First-principles data

Compound & Space group & Case & Functional & Remark & Result \\
\hline
Al2SnO4 & Ama2 & at 600 K & DFT-r2SCAN & - & lattice thermal conductivity (κ$_l$) along [100] 2.7 W/m·K; κ$_{lat}$ (b axis) 2.9 W/m·K; lattice thermal conductivity along the c axis 2.7 W/m·K \\
V$_8$N & #136 & calculated at 300 K & DFT-r2SCAN & metallic, and in good metals electrons carry most of the heat; the lattice part leaves out scattering by electrons, so may be too high & lattice thermal conductivity (κ$_l$) along [100] 30 W/m·K; κ$_{lat}$ (b axis) 30 W/m·K; lattice thermal conductivity along the c axis 66 W/m·K \\
CrMo$_2$Se$_4$S$_2$ & #7 & calculated at 300 K & r2SCAN+rVV10 & metallic, and in good metals electrons carry most of the heat; the lattice part leaves out scattering by electrons, so may be too high & lattice thermal conductivity (κ$_l$) along [100] 1.6 W/m·K; κ$_{lat}$ (b axis) 48 W/m·K; lattice thermal conductivity along the c axis 45 W/m·K \\
ZnAl$_2$SiO$_6$ & #15 & calculated at 300 K & DFT-r2SCAN & - & lattice thermal conductivity (κ$_l$) along [100] 7.8 W/m·K; κ$_{lat}$ (b axis) 3.0 W/m·K; lattice thermal conductivity along the c axis 5.2 W/m·K \\
Li$_2$EuGeS$_4$ & #121 & calculated at 600 K & DFT-r2SCAN & - & lattice thermal conductivity (κ$_l$) along [100] 1.3 W/m·K; κ$_{lat}$ (b axis) 1.3 W/m·K; lattice thermal conductivity along the c axis 1.2 W/m·K \\
calcium titanate & #14 & calculated at 600 K & DFT-r2SCAN & - & κ$_L$ 2.6 W/m·K; isotopically pure κ$_{ph}$ 2.6 W/m·K; κ$_L$ at 100 nm grain size 2.3 W/m·K; phononic thermal diffusivity 0.87 mm²/s; heat capacity at constant volume (C$_v$) 2.97 MJ/(m³ K); heat-capacity-weighted anharmonic linewidth-to-frequency ratio in percent 5.8 \\
ZnInPS & #160 & calculated at 600 K & DFT-r2SCAN & - & lattice thermal conductivity (κ$_l$) along [100] 5.3 W/m·K; κ$_{lat}$ (b axis) 5.3 W/m·K; lattice thermal conductivity along the c axis 6.3 W/m·K \\
Pr$_2$ZrS$_5$ & #62 & calculated at 300 K & DFT-r2SCAN & - & lattice thermal conductivity (κ$_l$) along [100] 2.1 W/m·K; κ$_{lat}$ (b axis) 3.3 W/m·K; lattice thermal conductivity along the c axis 2.8 W/m·K \\
BaV$_2$O$_2$F$_8$ & #2 & calculated at 600 K & r2SCAN+rVV10 & - & κ$_L$ 1.0 W/m·K; isotopically pure κ$_{ph}$ 1.0 W/m·K; κ$_L$ at 100 nm grain size 0.94 W/m·K; phononic thermal diffusivity 0.34 mm²/s; heat capacity at constant volume (C$_v$) 2.95 MJ/(m³ K); heat-capacity-weighted anharmonic linewidth-to-frequency ratio in percent 7.7 \\
RbVO2(IO3)2 & P-1 & at 300 K & DFT-r2SCAN & - & lattice thermal conductivity (κ$_l$) along [100] 1.2 W/m·K; κ$_{lat}$ (b axis) 0.90 W/m·K; lattice thermal conductivity along the c axis 0.52 W/m·K \\
Ni$_2$PdTiO$_6$ & #146 & calculated at 600 K & r2SCAN+U & - & lattice thermal conductivity (κ$_l$) along [100] 6.7 W/m·K; κ$_{lat}$ (b axis) 6.7 W/m·K; lattice thermal conductivity along the c axis 6.7 W/m·K \\
CoAuF$_6$ & #2 & calculated at 300 K & r2SCAN+U+rVV10 & - & lattice thermal conductivity (κ$_l$) along [100] 3.7 W/m·K; κ$_{lat}$ (b axis) 2.2 W/m·K; lattice thermal conductivity along the c axis 4.2 W/m·K \\